{"compound": "monoclinic ordered ZnS0.375Se0.25Te0.375", "space_group": "Pm, no. 6", "system": "P replacing Se (P_Se) (site 2 of 2), 1 in 4", "method": "DFT-r2SCAN", "lattice constant a [Å]": 7.038, "lattice constant b [Å]": 3.997, "lattice constant c [Å]": 13.46, "mean distance from the doped site to its 4 nearest neighbours [Å]": 2.311, "change in volume per atom [%]": -1.030}